Formula & Space group & System & experiment & Method & Remark & Result \\
\hline
Hf3PtCu2Zn3 & No. 189 & - & - & optB88-vdW & doubtful: it includes the strain energy of another functional's geometry & E_f -0.37 eV/atom \\
MgAl2Cl8 & C2/c & - & - & r2SCAN+rVV10 & - & centroid of the Mg-projected phonon DOS 235 1/cm; centroid of the Al-projected phonon DOS 363 1/cm; centroid of the Cl-projected phonon DOS 178 1/cm \\
BaZrO3 & I4/mcm & - & BaZrO3 (Pm-3m): formation enthalpy -423.2 kcal/mol (298 K) & hybrid DFT (HSE06) & - & E_f -3.42 eV/atom \\
K2GaAlO4 & C2 & - & - & DFT (r2SCAN) & - & E_f -2.25 eV/atom \\
Rb2Pu2TiS6 & No. 12 & - & - & r2SCAN+rVV10 & - & net spin moment 0.91 μB per atom \\
MgCo2Ge & No. 225 & - & - & DFT (r2SCAN) & - & mean net atomic charge of Mg from Bader analysis 1.60 e; mean net atomic charge of Co from Bader analysis -0.57 e; mean net atomic charge of Ge from Bader analysis -0.45 e \\
C14H10CuN2O8 & P-1 & - & - & r2SCAN+rVV10 & - & spin splitting between the valence band edges 0.58 eV; CBM offset between the two spin channels 0.00 eV \\
SnO & Pmn21 & interstitial Sn, in the growth that favours it most & - & r2SCAN+rVV10 with HSE06 band edges & further charges may be stable & defect formation enthalpy with the Fermi energy at midgap 2.21 eV \\
C14H15BrINO2 & No. 2 & - & - & r2SCAN+rVV10 & - & EFG Vzz (N) -6.77 ×10²¹ V/m²; η of the EFG at N 0.60; magnitude of e²qQ/h at the N site 3.35 MHz; highest ν_NQR(N) 3.01 MHz; EFG Vzz (I) 113 ×10²¹ V/m²; η of the EFG at I 0.08 \\
LaP7 & No. 14 & - & - & DFT (r2SCAN) & - & mean net atomic charge of La from Bader analysis 1.79 e; mean net atomic charge of P from Bader analysis -0.26 e \\
TaNb12Pt3 & Pmmm & - & - & DFT (r2SCAN) & - & Ta 5d PDOS at EF (states/eV/Ta atom) 0.81; Nb 4d PDOS at EF (states/eV/Nb atom) 0.97; Pt 5d PDOS at EF (states/eV/Pt atom) 0.44 \\
Rb2MnF6 & P63mc & at 300 K & - & r2SCAN+U & - & frequency below which phonons contribute 50% of κL 42 1/cm; frequency below which phonons contribute 90% of κL 88 1/cm \\
SbSiTe3 & R-3 & electrons & - & r2SCAN + SOC & The undoped crystal's own electrons and holes change the coefficient by 10 μV/K or more up to 10¹⁸ per cm³ at 600 K and up to 10¹⁹ at 900 K, and the second set's often at heavier doping and lower temperature too. Those values hang on the gap, and on giving electrons and holes the same relaxation time. r2SCAN usually makes a gap too narrow. HSE06 gives these bands a gap of 0.66 eV & maximum PF/τ at 300 K 12 ×10¹⁰ W/(m K² s); maximum PF/τ at 600 K 29 ×10¹⁰ W/(m K² s); maximum PF/τ at 900 K 40 ×10¹⁰ W/(m K² s) \\
Y2Ni2Ga (1 0 0) surface & No. 71 & 8.3 Å thick & - & DFT (PBEsol) & - & calculated band gap 0.00 eV \\
TlFe(SO4)2 & R-3 & - & - & r2SCAN+U & - & Pugh's ratio B/G 1.28; speed of longitudinal sound waves 3.76 km/s; transverse wave speed cT 2.33 km/s; average speed of sound 2.57 km/s; Debye temp. 317 K; κL,min 0.81 W/mK \\
C7H5ClO2Os & P21/c & - & - & r2SCAN+rVV10 & - & ΔE_hull 252 meV per atom; crystal binding energy relative to isolated atoms 5.33 eV/atom; ρ_calc 2.94 g cm⁻³; formation enthalpy with spin-orbit coupling -0.252 eV/atom \\
Zn2TeS & No. 115 & - & - & r2SCAN+rVV10 & - & net spin moment 0.00 μB per atom \\
La4Bi2SbAs & P2/m & - & - & r2SCAN+rVV10 & - & E_f -1.47 eV/atom \\
potassium tetrachloropalladate & No. 123 & holes & - & r2SCAN + SOC & - & maximum PF/τ at 300 K 13 ×10¹⁰ W/(m K² s); maximum PF/τ at 600 K 17 ×10¹⁰ W/(m K² s); maximum PF/τ at 900 K 16 ×10¹⁰ W/(m K² s) \\
MgF2 (110) (P42/mnm)/BeSe (110) (F-43m) stack & - & - & - & r2SCAN+rVV10 & - & work of separation 0.89 J/m²; shortest nearest-neighbour distance across the interface 1.50 Å; interface dipole Δ -0.41 eV \\
SrZr(BO3)2 & No. 148 & - & - & DFT (r2SCAN) & - & first-order pressure coefficient of the electronic gap 22.8 meV/GPa; calculated volumetric deformation potential of the energy gap -2.32 eV; calculated direct band gap deformation potential ∂Eg,dir/∂ln V -2.32 eV; hydrostatic bulk modulus 102 GPa \\
La2CuSn6 & No. 38 & - & - & PET-OMAD-S (machine-learned potential) & without LO-TO splitting & highest-frequency Γ mode without LO–TO splitting 218 1/cm \\
Ti3Fe8Al & R3m & - & - & DFT (r2SCAN) & - & mean net atomic charge of Ti from Bader analysis 1.29 e; mean net atomic charge of Fe from Bader analysis -0.60 e; mean net atomic charge of Al from Bader analysis 0.90 e \\
PdPt5Bi & No. 123 & - & - & DFT (r2SCAN) & - & resistivity–mean free path product along the worst axis 12.5 ×10⁻¹⁶ Ω m² \\
AlAsO4 & P3121 & - & density 3.32 g/cm³ (alarsite) & DFT (r2SCAN) & - & ρ_calc 3.33 g cm⁻³; energy above the lowest-energy combination of other phases -91 meV per atom; crystal binding energy relative to isolated atoms 5.15 eV/atom \\
TiNbMnFe & No. 99 & - & - & r2SCAN + SOC & - & orbital moment μL of Ti for spins parallel to the c axis -0.006 Bohr magnetons; orbital moment μL of Nb for spins parallel to the c axis -0.003 Bohr magnetons; orbital moment μL of Mn for spins parallel to the c axis 0.003 Bohr magnetons; orbital contribution to the Ti magnetic moment with spins oriented along the a axis -0.007 Bohr magnetons; orbital contribution to the Nb magnetic moment with spins oriented along the a axis -0.003 Bohr magnetons \\
zirconium disulfide & No. 61 & - & - & PET-MAD-S 1.6 (machine-learned potential) & - & min. optical phonon freq. at Γ (imag. as negative) 65.05 1/cm \\
BaAgBi & No. 187 & - & - & r2SCAN+rVV10 & - & Im ε_inter at ħω = 3 eV 11; Im ε_inter at ħω = 5 eV 4.7 \\
GaCr4Se8 & No. 216 & - & - & time-dependent r2SCAN & - & main peak position of the TDDFT energy-loss function 19.6 eV \\
TlCo2CrCl8 & R-3 & - & - & r2SCAN+U+rVV10 & - & ΔE_hull 79 meV per atom; ρ_calc 3.89 g cm⁻³; formation enthalpy with spin-orbit coupling -1.119 eV/atom \\
La2Ag2Au3 & No. 63 & - & - & DFT (r2SCAN) & - & E_f -0.62 eV/atom \\
Sr2YAgSe4 & No. 10 & - & - & vdW-DF-cx & - & min. optical phonon freq. at Γ (imag. as negative) 29.06 1/cm \\